Computed values

YFeAl$_5$ [P4/mmm] by DFT-r2SCAN -> energy above hull (E$_{hull}$) 37 meV per atom, cohesive energy of the solid 4.17 eV per atom, DOS at E$_F$ 0.28 per eV per atom, bare Sommerfeld coefficient 4.62 mJ/(mol K²), density 3.79 g/cm^3
Ag$_3$Au$_3$Zn$_2$ [Cmcm] by DFT-r2SCAN -> energy above hull (E$_{hull}$) 61 meV per atom, cohesive energy of the solid 2.81 eV per atom, DOS at E$_F$ 0.30 per eV per atom, bare Sommerfeld coefficient 5.76 mJ/(mol K²), density 12.42 g/cm^3, ΔE$_f$ with SOC -0.090 eV per atom
SrRh$_2$P$_4$ [I4/mmm] by DFT-r2SCAN -> energy above hull (E$_{hull}$) 67 meV per atom, cohesive energy of the solid 4.61 eV per atom, DOS at E$_F$ 0.36 per eV per atom, bare Sommerfeld coefficient 6.02 mJ/(mol K²), density 5.39 g/cm^3
NiPtGa [P6$_3$/mmc] by DFT-r2SCAN -> energy above hull (E$_{hull}$) 29 meV per atom, cohesive energy of the solid 4.86 eV per atom, DOS at E$_F$ 0.30 per eV per atom, bare Sommerfeld coefficient 2.13 mJ/(mol K²), density 13.62 g/cm^3, ΔE$_f$ with SOC -0.451 eV per atom